First-principles data

compound, space group, functional, unit cell volume [Å³], number of formula units Z
BaMg₂Si₂, I4/mmm, SCAN+rVV10, 234.7, 2